At the r²SCAN level, KNa2CuO2 (I4mm) shows a powder SHG coefficient of 0.35 pm/V, a largest nonlinear optical coefficient d with fundamental and second harmonic polarised in the same direction of 0.43 pm/V and a Miller's ratio of 0.035 pm/V.
At the r²SCAN level, trigonal CaCO3 (calcium carbonate) (No. 150) shows a powder SHG coefficient of 0.65 pm/V, a largest nonlinear optical coefficient d with fundamental and second harmonic polarised in the same direction of 0.94 pm/V and a Miller's ratio of 0.154 pm/V.
According to r²SCAN, orthorhombic BaAl4O7 (No. 31) has a powder SHG coefficient of 0.10 pm/V and a largest nonlinear optical coefficient d with fundamental and second harmonic polarised in the same direction of 0.15 pm/V.
According to r²SCAN, iodargyrite (silver iodide) has a powder SHG coefficient of 2.39 pm/V, a largest nonlinear optical coefficient d with fundamental and second harmonic polarised in the same direction of 3.58 pm/V and a Miller's ratio of 0.048 pm/V.